First-principles data

TM gives Ru3Ga2B2 (Cmmm) (on the lattice of Ru3Al2B2) a density of states within about 0.2 eV of the Fermi level of 0.465 states/eV per atom. DFT-r2SCAN predicts that LiBa₃IrO₆ (No. 15) has a volume of 16 Å³/atom.